DFT results

Within r2SCAN+rVV10, PbMn<sub>2</sub>O<sub>6</sub> (P-31m, No. 162) is found to have a conventional cell volume (9 atoms) of 95.40 Å³. Within BLYP, Ca2Sc2O5 (P4/mmm) is found to have a conventional cell volume of 128.1 Å³, a number of formula units Z of 1 and a volume per atom of 14.24 Å³. LaFeAl<sub>2</sub>O<sub>6</sub> (I-42m, No. 121) was studied in DFT-PBEsol (remark: not the ground state), where its conventional cell volume (20 atoms) equals 199.7 Å³ and its volume per atom equals 9.984 Å³. Within DFT-r2SCAN, CaMgRh<sub>2</sub>O<sub>5</sub> (Pmc2<sub>1</sub>, No. 26) is found to have a conventional cell volume of 384.8 Å³, a number of atoms in the cell of 36 and a volume per atom of 10.69 Å³. Within PET-OMat-S (machine-learned potential), NaInO<sub>2</sub> (R-3m, No. 166) is found to have a conventional cell volume (hexagonal axes, 12 atoms) of 154.8 Å³. CsAuTe (Pmma, No. 51) was studied in DFT-HSE06, where its conventional cell volume equals 253.4 Å³ and its number of formula units Z equals 2. Within DFT-r2SCAN, BaCaMg<sub>2</sub>In<sub>4</sub> (R-3m, No. 166) is found to have a conventional cell volume (hexagonal axes) of 708.0 Å³ and a number of atoms in the cell of 24. CoAl<sub>2</sub> (I4/mmm, No. 139) was studied in DFT-r2SCAN, where its conventional cell volume equals 177.6 Å³, its number of atoms in the cell equals 12 and its volume per atom equals 14.80 Å³. Within DFT (LDA), NaBiTi2O6 (R3) is found to have a conventional cell volume (hexagonal axes, 30 atoms) of 338.1 Å³ and a volume per atom of 11.27 Å³. Zr<sub>8</sub>Ru<sub>2</sub>N<sub>5</sub> (P4/mmm, No. 123) was studied in DFT-r2SCAN, where its conventional cell volume equals 213.5 Å³ and its number of formula units Z equals 1. KHg<sub>2</sub> (Imma, No. 74) was studied in DFT-PBE (remark: doubtful), where its conventional cell volume (12 atoms) equals 413.3 Å³. Within DFT-r2SCAN, Zn<sub>2</sub>HgO<sub>3</sub> (C2/m, No. 12) is found to have a conventional cell volume of 144.3 Å³ and a number of atoms in the cell of 12. PdSi<sub>2</sub> (C2/m, No. 12) was studied in DFT-r2SCAN, where its conventional cell volume equals 187.2 Å³, its number of atoms in the cell equals 12 and its volume per atom equals 15.60 Å³. Within DFT-r2SCAN, InAl2Ga2BP6 (Cm) is found to have a conventional cell volume of 472.6 Å³ and a number of atoms in the cell of 24. ordered Ga<sub>0.875</sub>Al<sub>0.125</sub>Sb (F-43m, No. 216) was studied in DFT-r2SCAN, where its conventional cell volume (64 atoms) equals 1851 Å³. Sc2CdH2 (I4/mmm) was studied in DFT-r2SCAN, where its conventional cell volume (Z = 2) equals 139.5 Å³ and its volume per atom equals 13.95 Å³.